Ca3CuNi2O16P4 (C2/c) | r2SCAN+U | E above hull: 0.0 meV/atom | density ρ: 3.55 g/cc
O5Pb3Ti (P2_1) | HSE06 | computed band gap: 3.56 eV
AgCuLa2Mg4 (Amm2) | r2SCAN | C44: 29.1 GPa | C55: 23.8 GPa | C66: 45.0 GPa
KBaIrH6 (F-43m) | r2SCAN | electric field gradient (EFG) V_zz at potassium nuclei: 0.00 ×10²¹ V/m² | electric field gradient (EFG) V_zz at barium nuclei: 0.00 ×10²¹ V/m² | electric field gradient (EFG) V_zz at iridium nuclei: 0.00 ×10²¹ V/m² | electric field gradient (EFG) V_zz at hydrogen nuclei: 1.17 ×10²¹ V/m² | EFG asymmetry parameter η at the H site: 0.09 | magnitude of C_Q(H): 0.081 MHz
As2CaMgSr (Cmc2_1), T/K = 600 | r2SCAN+rVV10 | κ_L: 1.4 W/(m K) | isotopically pure lattice thermal conductivity: 1.4 W/(m K) | κ_ph with boundary scattering for 100 nm grains: 1.2 W/(m K) | phononic thermal diffusivity: 0.91 mm²/s | heat capacity at constant volume (C_v): 1.55 MJ/(m³ K) | anharmonic phonon line width in % of frequency (heat-capacity-weighted average): 3.3
La4Mg2Y (R-3m) | r2SCAN | average Bader volume per La atom: 34.8 Å^3 | average Bader volume per Y atom: 28.2 Å^3 | average Bader volume per Mg atom: 33.5 Å^3
Co4HfNbSi4 (Cmmm) | HISS | DOS within ~0.4 eV of E_F: 0.276 states/eV per atom | Hill shear modulus: 145.1 GPa | Young's modulus (Voigt–Reuss–Hill average): 360.8 GPa | Γ-point frequency of the computational cell's topmost phonon branch: 552.2 cm^-1 | E_mix (ref. Co2HfSi2 and Co2NbSi2, both I4/mmm): 6.604 meV/atom | Poisson's ratio from the Hill-averaged bulk and shear moduli: 0.243
CrIrO4 (I4_1md) | r2SCAN+U | net magnetic moment μ: 0.00 μB per atom
AlZn5 (P4/mmm) | r2SCAN | number of 3d electrons per zinc atom in filled states: 10 | occupied Zn 3d band center relative to the Fermi level: -7.92 eV | number of 3p electrons per aluminum atom in filled states: 2.8 | occupied Al 3p band center relative to the Fermi level: -4.52 eV
CaAsS3 (P21/c) | r2SCAN + spin-orbit coupling | r2SCAN band gap with spin-orbit coupling: 2.50 eV
CoNi4Zn5 (P4/mmm) | r2SCAN | unscreened free-carrier plasma energy ħω_p: 5.48 eV | minimum unscreened ħω_p over polarizations: 5.20 eV | lowest plasmon frequency: 13.48 eV | −ε_1/ε_2 at 633 nm: 0.52 | solar energy absorption of an opaque layer: 38 % | visible light transmittance of a 10 nm film: 35 %
MgSnO3 (R3c), neutral O vacancy, O-rich | r2SCAN | defect formation energy without geometry optimisation: 5.21 eV | net moment change: 0.0 Bohr magnetons